| crystal | symmetry | system | theory | result |
|---|---|---|---|---|
| ZrV2N3 | P4/nmm, no. 129 | - | PET-OMat-S (machine-learned potential) | wavenumber of the lowest-lying optical phonon at the Brillouin zone centre (negative if imaginary) -67.21 cm^-1 |
| ordered K2Te0.5Se0.5 | P4/mmm, no. 123 | - | HSE06 hybrid DFT | wavenumber of the lowest-lying optical phonon at the Brillouin zone centre (negative if imaginary) 66.79 cm^-1 |
| chalcopyrite CuGaSe2 | - | uniaxially strained by +0.8% along [100] | r2SCAN meta-GGA | wavenumber of the lowest-lying optical phonon at the Brillouin zone centre (negative if imaginary) 65.20 cm^-1 |
| CuPN2 | I-42d | +2.25% uniaxial strain along [110] | DFT (PBEsol) | wavenumber of the lowest-lying optical phonon at the Brillouin zone centre (negative if imaginary) 106.8 cm^-1; κph ∥ c at 300 K 12.40 W/m·K |
| Ta2V3 | Fmmm | - | MACE-MPA-0 (machine-learned potential) | wavenumber of the lowest-lying optical phonon at the Brillouin zone centre (negative if imaginary) 68.88 cm^-1 |
| delta-WN | - | sheared by +1.5% between the [0001] and [1-100] axes | HSE06 hybrid DFT | wavenumber of the lowest-lying optical phonon at the Brillouin zone centre (negative if imaginary) 470.4 cm^-1 |
| CuPt | R-3m, no. 166 | - | DFT (PBEsol) | wavenumber of the lowest-lying optical phonon at the Brillouin zone centre (negative if imaginary) 53.08 cm^-1 |
| Hf2ZrGa3 | Cmmm | - | r2SCAN meta-GGA | wavenumber of the lowest-lying optical phonon at the Brillouin zone centre (negative if imaginary) 112.7 cm^-1 |